First-principles data

Formula  Space group  Case  Method  Remark  Electron band mass [m₀]
Rb4CaZn3F12  Im-3m  -  r2SCAN meta-GGA  -  0.51
Al5In3P6As2  R3m, #160  -  DFT (PBEsol)  -  0.37
VMnI4  P2/m, #10  -  r2SCAN+U+rVV10  -  1.80
Ga2Ba3Te6  C2/c, #15  -  r2SCAN+rVV10  -  0.84
In4P2BiSb  P-4m2  -  HISS  doubtful: the gap is so narrow that the bands may be inverted  0.02
TaYN2O  Pmc2_1, #26  under 10 GPa  DFT (PBEsol)  -  1.16
InPSSe3  P1  -  r2SCAN-L  -  0.93
C24H30N2O6  P1, #1  -  r2SCAN+rVV10  -  7.90
Cd2Mg2Cs4Sb3P  Fmm2, #42  under 1.5 GPa  r2SCAN meta-GGA  -  0.24
PuYBaO6  P-31c, #163  -  r2SCAN meta-GGA  -  20.00
SrGe7N10  Pc  -  r2SCAN meta-GGA  -  0.29
In2ScYN4  R-3m, #166  -  MVS  -  0.59